Simulation summary

formula; symmetry; case; functional; result
Ni3Sn7; No. 229; -; isotropic Eliashberg theory in PBEsol; superconducting temperature by isotropic Eliashberg theory 2.0 K
Ba4MgSb3O12; Im-3m; spin-orbit: if heavy; Eliashberg theory (on r2SCAN's linear response, with PBEsol's spin-orbit correction); "superconducting temperature by isotropic Eliashberg theory 15.7 K; superconducting temperature by anisotropic Eliashberg theory in r2SCAN, with any correction for spin-orbit coupling 15.8 K; electron-phonon coupling λ 0.84; logarithmic mean energy of the phonons that couple in r2SCAN, with any correction for spin-orbit coupling 33.3 meV; Sommerfeld coefficient γ in r2SCAN, with any correction for spin-orbit coupling 6.22 mJ/(mol K²); London penetration depth without defects in r2SCAN, with any correction for spin-orbit coupling 108 nm"
Hf3ZrO; No. 8; -; isotropic Eliashberg theory in r2SCAN; superconducting temperature by isotropic Eliashberg theory 0.6 K
TiV5C6; No. 12; -; isotropic Eliashberg theory in r2SCAN; superconducting temperature by isotropic Eliashberg theory 14.7 K
DyMoC2; Pnma; -; isotropic Eliashberg theory in r2SCAN; superconducting temperature by isotropic Eliashberg theory 2.8 K